Calculated properties

Sc5As3 (Pnma) was studied in r2SCAN meta-GGA, where its density of states at the Fermi level equals 0.71 per eV per atom.
Within HSE06 + spin-orbit coupling, holes in Sr5(AsO4)3F (P63/m) (remark: The holes are so heavy that they may hop rather than move in bands, which the calculation assumes) is found to have a S at carrier concentration 1e+18 cm⁻³ and T = 300 K of 743 μV/K, a S at carrier concentration 1e+19 cm⁻³ and T = 300 K of 545 μV/K, a S at carrier concentration 1e+20 cm⁻³ and T = 300 K of 347 μV/K and a S at carrier concentration 1e+21 cm⁻³ and T = 300 K of 159 μV/K.
Within r2SCAN+rVV10, Ag2TeSe4 (Pbam) is found to have an Ag-site V_zz of 7.11 ×10²¹ V/m², an Ag-site field-gradient asymmetry parameter of 0.24, a Te-site V_zz of -26.6 ×10²¹ V/m² and a Te-site field-gradient asymmetry parameter of 0.12.
A potassium dopant on a barium site in Ba3InSe4Br (I4/mcm) (site 8h at 0.15 0.65 0) was studied in HSE06 hybrid DFT, where its trap level E_t − E_v (+1/-1) equals 0.72 eV and its trap depth E_c − E_t (+1/-1) equals 2.43 eV.